[r2SCAN meta-GGA] Zr5Mn4Ni (space group #123): ε2^inter(0.5 eV) = 69, ε2^inter(0.75 eV) = 47, ε2^inter(1 eV) = 41, ε2^inter(1.25 eV) = 36, ε2^inter(1.5 eV) = 33, ε2^inter(2 eV) = 24
[r2SCAN meta-GGA] Zr2IrSi2 (space group #127): ε2^inter(3 eV) = 20, ε2^inter(5 eV) = 10
[r2SCAN meta-GGA] Sc3Pt2In3 (space group P-62m): ε2^inter(0.5 eV) = 47, ε2^inter(0.75 eV) = 32, ε2^inter(1 eV) = 38, ε2^inter(1.25 eV) = 44, ε2^inter(1.5 eV) = 29, ε2^inter(2 eV) = 19
[r2SCAN meta-GGA] Mn2NbAl (space group #225): ε2^inter(3 eV) = 15, ε2^inter(5 eV) = 11